When CaIrGe2 in R-3m (on the lattice of SrIrGe2) is calculated with HSE12s, the calculated band gap is 0.00 eV.
We ran r2SCAN+rVV10 on orthorhombic Y2Rh3AuHg2 in Cmmm and found that its density is 12.46 g/cm³, its energy above competing phases is -7 meV/atom, its cohesive energy is 4.55 eV/atom and its states at Fermi level is 0.16 per eV per atom.
We ran r²SCAN on wolframite-type MgWO4 in P2/c and found that its rms displacement at 298 K (Mg, a) is 0.075 Å, its rms displacement at 298 K (Mg, b) is 0.082 Å, its rms displacement at 298 K (Mg, c) is 0.077 Å, its rms displacement at 298 K (W, a) is 0.065 Å and its rms displacement at 298 K (W, b) is 0.058 Å.
We ran r2SCAN + SOC on orthorhombic Ag3VS4 in Pmn21 (remark: The undoped crystal's own electrons and holes change the coefficient by 10 μV/K or more up to 10¹⁸ per cm³ at 600 K and up to 10¹⁹ at 900 K, and the second set's often at heavier doping and lower temperature too. Those values hang on the gap, and on giving electrons and holes the same relaxation time. r2SCAN usually makes a gap too narrow. HSE06 gives these bands a gap of 1.38 eV) and found that its undoped Seebeck coefficient (600 K) is 333 μV/K and its undoped Seebeck coefficient (900 K) is 234 μV/K.
When In substituting for Al in AgAlO2 in Pna21 (1 in 8) is calculated with PBEsol, the substitution energy is 4.43 eV.
We ran r2SCAN+rVV10 on trigonal La6Al3Se14 in P3 and found that its mean Bader charge (La) is 1.86 e, its mean Bader charge (Al) is 2.21 e and its mean Bader charge (Se) is -1.27 e.
When cubic TiCr2Mn in F-43m is calculated with r²SCAN, the elastic constant (C11) is 222 GPa, the elastic constant (C12) is 34.6 GPa and the elastic constant (C44) is 53.6 GPa.
When a La(i) center in rhombohedral La6MoO12 in R-3 (growth conditions giving the lowest defect formation energy) is calculated with r2SCAN with HSE06 band edges (remark: further charges may be stable), the formation energy with Fermi level at valence band top (charge +3) is -4.63 eV, the formation energy with Fermi level at valence band top (charge +2) is -2.08 eV and the formation energy with Fermi level at valence band top (charge +1) is 0.93 eV.
When Mg6TeS4Se in Cm is calculated with r²SCAN (remark: doubtful), the hole mass (harmonic mean over directions) is 0.944 m_e.
We ran r2SCAN and r2SCAN+rVV10 on monoclinic Tl2ZnI4 in P21 and found that its highest polar longitudinal frequency is 190 cm-1.
We ran r²SCAN on tetragonal La2Ni3CuP4 in P-4m2 and found that its band centre from the Fermi level (filled shells, Cu 3d) is -3.61 eV, its electrons per atom (filled shells, P 3p) is 3.7 and its band centre from the Fermi level (filled shells, P 3p) is -4.21 eV.
When ZrAl3-type Pd3Tl is calculated with r²SCAN, the resistivity times mean free path along worst axis is 43.3 ×10⁻¹⁶ Ω m².
We ran SevenNet-l3i5+D3(BJ) (machine-learned potential) on a 2D sheet of monoclinic Sn3Ge2S5Se5 in Cm (1 ML) and found that its cleavage energy is 0.33 J/m2.
We ran HSE06 on Li on Ga's site in amorphous Ga2O3 (remark: this method failed its lab check; a learned potential made the glass) and found that its standard deviation over sites of the transition level above valence band (0/-1) is 0.36 eV, its standard deviation over sites of the transition level above valence band (-1/-2) is 0.22 eV and its standard deviation over sites of the transition level above valence band (0/-2) is 0.26 eV.
We ran r2SCAN+rVV10 on hexagonal Rb4KNaBi2 in P-6m2 and found that its energy above hull is 12 meV/atom, its cohesive energy is 1.80 eV/atom, its density is 3.77 g/cm³ and its formation energy with spin-orbit coupling is -0.485 eV/atom.
We ran r²SCAN on the (10-10) hexagonal CaNi6Ge4 surface in P-6m2 (spin-paired calculation) and found that its surface energy is 1.52 J/m2.